Computed values

Q: What does r2SCAN shifted to the HSE06 gap give for BaTeO3 in P21/m?
A: The E_onset (direct absorption, α = 1/μm) is 3.90 eV, the theoretical absorption onset relative to the band gap is 0.01 eV, the E_onset (direct absorption, α = 10/μm) is 4.70 eV, the direct absorption coefficient at 589 nm is 0.00 per μm and the maximum theoretical PV efficiency for a 0.5-micrometer-thick absorber (direct absorption only) is 0.1 %.

Q: What does r²SCAN give for As1 Pt5 Y1 in P4/mmm?
A: The average volume per atom is 17.0 Å³ per atom.

Task: estimate the r²SCAN result for beta-Er2Si2O7.
Answer: n(Er 5d) per atom summed over filled states 1.1, erbium 5d band centre (filled states only, valence band top at zero) -2.76 eV, n(Si 3p) per atom summed over filled states 0.9, silicon 3p band centre (filled states only, valence band top at zero) -3.92 eV, n(O 2p) per atom summed over filled states 5.1 and oxygen 2p band centre (filled states only, valence band top at zero) -2.21 eV

Task: estimate the r2SCAN+rVV10 result for amorphous Ge46As17Te24Se13 (remark: a learned potential made the glass).
Answer: density d 5.22 g/cm3

Task: estimate the r²SCAN result for the (100) surface of iridarsenite (IrAs2) in P21/c (As-terminated, with Ir beneath).
Answer: outward relaxation of surface As atoms relative to the slab center -0.14 angstrom

Task: estimate the r2SCAN+rVV10 shifted to the HSE06 gap result for RbAgOsBr6 in C2.
Answer: refractive index at 589 nm for light polarized along b 0.89, RI at 589 nm (vibration direction 17° from a) 1.66 and refractive index at 589 nm at 15° to the c axis 1.93

Q: What does r2SCAN+SOC give for the (10-11) surface of Au2AgZn4 in R-3m (11.1 Å film)?
A: The electronic DOS in a window of about ±0.2 eV centered on the Fermi energy is 0.295 states/eV per atom.

Task: estimate the r²SCAN result for Bi3Al5O12 in Ia-3d.
Answer: electric field gradient (EFG) Vzz at bismuth nuclei -21.4 ×10²¹ V/m², EFG asymmetry parameter η at the Bi site 0.79, magnitude of the Bi quadrupole coupling constant 218 MHz, max. NQR freq. (Bi) 34.4 MHz, electric field gradient (EFG) Vzz at oxygen nuclei 1.83 ×10²¹ V/m² and EFG asymmetry parameter η at the O site 0.55